First-principles data

## trigonal Ba3CdU2S9 [P-3m1, No. 164]
r2SCAN+rVV10 results
zz component of the Cd electric-field-gradient tensor in its principal axis system: -0.22 ×10²¹ V/m²
Cd-site field-gradient asymmetry parameter: 0.00

## Zr3Ru4Zn [R-3m]
r²SCAN results
zz component of the Zn electric-field-gradient tensor in its principal axis system: -0.28 ×10²¹ V/m²
Zn-site field-gradient asymmetry parameter: 0.00
Zn quadrupolar coupling constant CQ (absolute value): 0.821 MHz
maximum zinc nuclear quadrupole resonance (NQR) frequency: 0.246 MHz

## MgIn [R-3m]
r²SCAN results
zz component of the Mg electric-field-gradient tensor in its principal axis system: -0.39 ×10²¹ V/m²
Mg-site field-gradient asymmetry parameter: 0.05
Mg quadrupolar coupling constant CQ (absolute value): 1.86 MHz
maximum magnesium nuclear quadrupole resonance (NQR) frequency: 0.559 MHz
zz component of the In electric-field-gradient tensor in its principal axis system: -14.3 ×10²¹ V/m²
In-site field-gradient asymmetry parameter: 0.01

## Cu2S [P43212]
r²SCAN results
zz component of the Cu electric-field-gradient tensor in its principal axis system: 5.62 ×10²¹ V/m²
Cu-site field-gradient asymmetry parameter: 0.45
Cu quadrupolar coupling constant CQ (absolute value): 29.9 MHz
maximum copper nuclear quadrupole resonance (NQR) frequency: 15.4 MHz
zz component of the S electric-field-gradient tensor in its principal axis system: -6.50 ×10²¹ V/m²
S-site field-gradient asymmetry parameter: 0.35

## tetragonal ScZr2Ir3 [P4/mmm, No. 123]
r²SCAN results
zz component of the Sc electric-field-gradient tensor in its principal axis system: 0.92 ×10²¹ V/m²
Sc-site field-gradient asymmetry parameter: 0.00
Sc quadrupolar coupling constant CQ (absolute value): 4.88 MHz
maximum scandium nuclear quadrupole resonance (NQR) frequency: 1.05 MHz
zz component of the Zr electric-field-gradient tensor in its principal axis system: 3.07 ×10²¹ V/m²
Zr-site field-gradient asymmetry parameter: 0.00

## BaCuBiSb [P4/nmm]
r2SCAN+rVV10 results
zz component of the Sb electric-field-gradient tensor in its principal axis system: 6.27 ×10²¹ V/m²
Sb-site field-gradient asymmetry parameter: 0.00
Sb quadrupolar coupling constant CQ (absolute value): 82.3 MHz
maximum antimony nuclear quadrupole resonance (NQR) frequency: 24.7 MHz

## tetragonal Ca2Zn4GaGe3 [P-4m2, No. 115]
r²SCAN results
zz component of the Ca electric-field-gradient tensor in its principal axis system: 1.08 ×10²¹ V/m²
Ca-site field-gradient asymmetry parameter: 0.42
Ca quadrupolar coupling constant CQ (absolute value): 1.06 MHz
maximum calcium nuclear quadrupole resonance (NQR) frequency: 0.223 MHz
zz component of the Ga electric-field-gradient tensor in its principal axis system: -9.10 ×10²¹ V/m²
Ga-site field-gradient asymmetry parameter: 0.00

## orthorhombic C12H8Br2FeN4 [Pnnm, No. 58]
r2SCAN+rVV10 results
zz component of the Fe electric-field-gradient tensor in its principal axis system: 20.2 ×10²¹ V/m²
Fe-site field-gradient asymmetry parameter: 0.42
zz component of the Br electric-field-gradient tensor in its principal axis system: -15.8 ×10²¹ V/m²
Br-site field-gradient asymmetry parameter: 0.19
Br quadrupolar coupling constant CQ (absolute value): 118 MHz
maximum bromine nuclear quadrupole resonance (NQR) frequency: 59.2 MHz

## monoclinic KTl2YCl6 [P21/c, No. 14]
r2SCAN+rVV10 results
zz component of the Y electric-field-gradient tensor in its principal axis system: 0.52 ×10²¹ V/m²
Y-site field-gradient asymmetry parameter: 0.10

## α-nickel orthosilicate
r2SCAN+U results
zz component of the Si electric-field-gradient tensor in its principal axis system: -1.70 ×10²¹ V/m²
Si-site field-gradient asymmetry parameter: 0.83

## monoclinic SrCo4O8 [C2/m, No. 12]
r2SCAN+U results
zz component of the Sr electric-field-gradient tensor in its principal axis system: -12.2 ×10²¹ V/m²
Sr-site field-gradient asymmetry parameter: 0.21
Sr quadrupolar coupling constant CQ (absolute value): 90.3 MHz
maximum strontium nuclear quadrupole resonance (NQR) frequency: 15.0 MHz

## HfTiPdCu [P4mm]
r²SCAN results
zz component of the Cu electric-field-gradient tensor in its principal axis system: -2.15 ×10²¹ V/m²
Cu-site field-gradient asymmetry parameter: 0.00
Cu quadrupolar coupling constant CQ (absolute value): 11.5 MHz
maximum copper nuclear quadrupole resonance (NQR) frequency: 5.73 MHz

## Ag2Ta4O11 [R-3c]
r²SCAN results
zz component of the Ag electric-field-gradient tensor in its principal axis system: 2.12 ×10²¹ V/m²
Ag-site field-gradient asymmetry parameter: 0.00

## orthorhombic Rh2CrSi [Cmcm, No. 63]
r²SCAN results
zz component of the Rh electric-field-gradient tensor in its principal axis system: 1.28 ×10²¹ V/m²
Rh-site field-gradient asymmetry parameter: 0.42
zz component of the Cr electric-field-gradient tensor in its principal axis system: 1.06 ×10²¹ V/m²
Cr-site field-gradient asymmetry parameter: 0.84
Cr quadrupolar coupling constant CQ (absolute value): 3.84 MHz
maximum chromium nuclear quadrupole resonance (NQR) frequency: 2.14 MHz

## hexagonal Y6NiGa2 [P-62m, No. 189]
r²SCAN results
zz component of the Ni electric-field-gradient tensor in its principal axis system: 7.51 ×10²¹ V/m²
Ni-site field-gradient asymmetry parameter: 0.00
Ni quadrupolar coupling constant CQ (absolute value): 29.4 MHz
maximum nickel nuclear quadrupole resonance (NQR) frequency: 14.7 MHz
zz component of the Ga electric-field-gradient tensor in its principal axis system: 10.1 ×10²¹ V/m²
Ga-site field-gradient asymmetry parameter: 0.00

## orthorhombic Ir2ZrGe [Cmcm, No. 63]
r²SCAN results
zz component of the Zr electric-field-gradient tensor in its principal axis system: 3.76 ×10²¹ V/m²
Zr-site field-gradient asymmetry parameter: 0.43
Zr quadrupolar coupling constant CQ (absolute value): 16.0 MHz
maximum zirconium nuclear quadrupole resonance (NQR) frequency: 4.65 MHz
zz component of the Ge electric-field-gradient tensor in its principal axis system: 3.21 ×10²¹ V/m²
Ge-site field-gradient asymmetry parameter: 0.50

## rhombohedral Sc3ZrAl8 [R3m, No. 160]
r²SCAN results
zz component of the Zr electric-field-gradient tensor in its principal axis system: 0.11 ×10²¹ V/m²
Zr-site field-gradient asymmetry parameter: 0.00
Zr quadrupolar coupling constant CQ (absolute value): 0.459 MHz
maximum zirconium nuclear quadrupole resonance (NQR) frequency: 0.138 MHz

## VFeAl12 [Amm2]
r²SCAN results
zz component of the V electric-field-gradient tensor in its principal axis system: -0.47 ×10²¹ V/m²
V-site field-gradient asymmetry parameter: 0.87
V quadrupolar coupling constant CQ (absolute value): 0.588 MHz
maximum vanadium nuclear quadrupole resonance (NQR) frequency: 0.116 MHz
zz component of the Fe electric-field-gradient tensor in its principal axis system: -3.22 ×10²¹ V/m²
Fe-site field-gradient asymmetry parameter: 0.24

## orthorhombic KEuBr3 [Cmcm, No. 63]
r2SCAN+rVV10 results
zz component of the K electric-field-gradient tensor in its principal axis system: 0.52 ×10²¹ V/m²
K-site field-gradient asymmetry parameter: 0.78
K quadrupolar coupling constant CQ (absolute value): 0.758 MHz
maximum potassium nuclear quadrupole resonance (NQR) frequency: 0.415 MHz
zz component of the Eu electric-field-gradient tensor in its principal axis system: 2.97 ×10²¹ V/m²
Eu-site field-gradient asymmetry parameter: 0.66

## tetragonal Hf4NbIr3 [I4/mmm, No. 139]
r²SCAN results
zz component of the Nb electric-field-gradient tensor in its principal axis system: 2.00 ×10²¹ V/m²
Nb-site field-gradient asymmetry parameter: 0.00

## K2B2Se3O10 [Pnma]
r²SCAN results
zz component of the K electric-field-gradient tensor in its principal axis system: -1.36 ×10²¹ V/m²
K-site field-gradient asymmetry parameter: 0.78
K quadrupolar coupling constant CQ (absolute value): 1.99 MHz
maximum potassium nuclear quadrupole resonance (NQR) frequency: 1.09 MHz
zz component of the B electric-field-gradient tensor in its principal axis system: -0.54 ×10²¹ V/m²
B-site field-gradient asymmetry parameter: 0.19

## monoclinic ZnSc6Se3S2 [C2/m, No. 12]
r²SCAN results
zz component of the Zn electric-field-gradient tensor in its principal axis system: 0.39 ×10²¹ V/m²
Zn-site field-gradient asymmetry parameter: 0.23
Zn quadrupolar coupling constant CQ (absolute value): 1.16 MHz
maximum zinc nuclear quadrupole resonance (NQR) frequency: 0.344 MHz
zz component of the S electric-field-gradient tensor in its principal axis system: -0.08 ×10²¹ V/m²
S-site field-gradient asymmetry parameter: 0.61

## triclinic SrMoO3 (strontium molybdate(IV)) [P-1, No. 2]
r2SCAN+U results
zz component of the Sr electric-field-gradient tensor in its principal axis system: -3.23 ×10²¹ V/m²
Sr-site field-gradient asymmetry parameter: 0.73
Sr quadrupolar coupling constant CQ (absolute value): 23.8 MHz
maximum strontium nuclear quadrupole resonance (NQR) frequency: 3.79 MHz

## tetragonal HfZrNbAu [P4mm, No. 99]
r²SCAN results
zz component of the Hf electric-field-gradient tensor in its principal axis system: 8.65 ×10²¹ V/m²
Hf-site field-gradient asymmetry parameter: 0.00
Hf quadrupolar coupling constant CQ (absolute value): 705 MHz
maximum hafnium nuclear quadrupole resonance (NQR) frequency: 151 MHz
zz component of the Zr electric-field-gradient tensor in its principal axis system: 3.60 ×10²¹ V/m²
Zr-site field-gradient asymmetry parameter: 0.00